Calculated properties

Compound & Symmetry & Case & Functional & Remark & Result \\
\hline
Nb$_{2}$Li$_{8}$O$_{9}$ & P-1 & - & hybrid DFT (HSE06) & - & computed lowest direct bandgap 4.96 eV; computed band gap with SOC 4.93 eV \\
Sr2MgPt4Sn3 & P-4m2 & (001) surface, ending in Sn over 2 Pt and, on the other side, ending in Sr over Pt & DFT (r2SCAN) & - & mean surface excess energy per unit area 0.98 J/m2; average isotropic surface stress (positive = tensile) 0.9 N/m \\
MnP-type NiGe & - & - & HSE12s & - & lowest optical-branch frequency at the BZ center (negative for an imaginary mode) 106.7 cm^-1 \\
cubic Dy$_{2}$O$_{3}$(110) deposited on tetragonal HfO$_{2}$(100) & - & - & r²SCAN+rVV10 & - & work of separation (WoS) 3.25 J/m2; d$_{min}$ (film–substrate) 2.08 Å; interface dipole potential step ΔV -1.21 eV \\
cubic MgS(100) deposited on orthorhombic Ca$_{3}$GeO(121) & - & - & r²SCAN+rVV10 & - & work of separation (WoS) 0.620 J/m2; d$_{min}$ (film–substrate) 2.65 Å; interface dipole potential step ΔV 0.486 eV \\
CaVO2 & R-3m & (10-14) surface, ending in CaVO2 over CaVO2, from the bulk band edges & r²SCAN+U & - & surface ionisation energy 2.0 eV \\
Mn$_{3}$TlS$_{5}$ & P-1 & - & hybrid DFT (HSE06) & - & computed lowest direct bandgap 0.49 eV \\
AlNb$_{6}$Sb & Pm-3 & - & DFT (r2SCAN) & - & site-projected magnetic moment of Nb 0.11 μB \\
Ni$_{2}$YbSi$_{2}$ & I4/mmm & - & DFT (r2SCAN) & - & shear modulus G 68.0 GPa; Young's modulus 174 GPa; Poisson coefficient 0.28; D$_{calc}$ 7.85 g/cc; modulus of hydrostatic compression 130 GPa; universal anisotropy index (5G_V/G$_{R}$ + K$_{V}$/K$_{R}$ − 6) 0.23 \\
KLiTeI6 & P312 & - & r²SCAN+rVV10 & - & volume per atom 41 Å3/atom \\
CaSnP4O12 & C2/c & - & DFT (r2SCAN) & - & energy offset between the first and second valence bands 0.14 eV \\
P2TeO6F2 & P-3 & - & r²SCAN shifted to the HSE06 gap + spin-orbit coupling & - & zero-frequency electronic refractive index 1.77; ion-clamped dielectric constant 3.13; index of refraction n for 589 nm light 1.81; long-wavelength birefringence 0.061; optical anisotropy Δn (589 nm) 0.068; Abbe coefficient 26 \\
ZnLi$_{2}$Cl$_{4}$ & Pnma & - & DFT (r2SCAN) & - & phonon free energy F$_{ph}$(50 K) 33 meV atom⁻¹; phonon free energy F$_{ph}$(100 K) 29 meV atom⁻¹; phonon free energy F$_{ph}$(200 K) 10 meV atom⁻¹; phonon free energy F$_{ph}$(298 K) -19 meV atom⁻¹; phonon free energy F$_{ph}$(600 K) -152 meV atom⁻¹; phonon free energy F$_{ph}$(1000 K) -386 meV atom⁻¹ \\
NpAcO$_{4}$ & C2/c & - & DFT (r2SCAN) & - & m$_{e}$* 15.00 m_e \\
skutterudite Ru$_{4}$LaP$_{12}$ & - & - & DFT (r2SCAN) & - & G (polycrystalline average) 111 GPa; effective isotropic Young modulus Y 274 GPa; stiffness matrix element C11 318 GPa; stiffness matrix element C33 318 GPa \\
BiZr$_{2}$ & Cmcm & - & DFT (r2SCAN) & - & reflectivity (450 nm) 48 %; reflectivity (550 nm) 48 %; reflectivity (633 nm) 51 %; reflectivity (650 nm) 52 % \\
K2Mg2Si2O7 & P-31m & at 300 K & DFT (r2SCAN) & - & lattice thermal conductivity along the a axis 6.1 W/mK; lattice contribution to the b-axis thermal conductivity 6.1 W/mK; lattice thermal conductivity κ$_{l}$ in the c direction 9.0 W/mK \\
CaSr$_{2}$P$_{2}$ & Ibam & phosphorus vacancy & hybrid DFT (HSE06) & - & E(+/2+) - E$_{VBM}$ 0.70 eV; E$_{CBM}$ - E(+/2+) 1.26 eV; E(0/+) - E$_{VBM}$ 1.64 eV; donor ionization energy (0/+) 0.32 eV \\
In$_{4}$Ag$_{2}$Cu & C2/m & - & DFT (r2SCAN) & - & reflectivity (450 nm) 80 %; reflectivity (550 nm) 80 %; reflectivity (633 nm) 80 %; reflectivity (650 nm) 80 % \\
CrZrO4 & P2/c & - & hybrid DFT (HSE06) & - & computed lowest direct bandgap 2.31 eV \\
Zr4C2SbSe & P-6m2 & - & DFT (r2SCAN) & - & hyperbolic window width 0.00 eV; avg. Im ε$_{inter}$ for λ from 800 to 2500 nm 33 \\
SnGaAu$_{3}$ & P2$_{1}$/m & (0 1 0) surface plane, slab thickness = 6.3 Å & WC & doubtful & density of electronic states g(E) within roughly 0.2 eV on either side of the Fermi level 0.372 states/eV per atom \\
IrCeGeH & P-6m2 & - & DFT (r2SCAN) & - & ρλ product along the least favorable axis 42.9 ×10⁻¹⁶ Ω m² \\
Zn$_{2}$Pt$_{3}$Ac & P6/mmm & - & DFT (r2SCAN) & - & Ac 6d orbital occupancy per atom 2.4; centroid of the occupied Ac 6d PDOS (E$_{F}$ = 0) -3.61 eV; Ac 5f orbital occupancy per atom 0.6; centroid of the occupied Ac 5f PDOS (E$_{F}$ = 0) -3.36 eV; Pt 5d orbital occupancy per atom 9.1; centroid of the occupied Pt 5d PDOS (E$_{F}$ = 0) -3.48 eV \\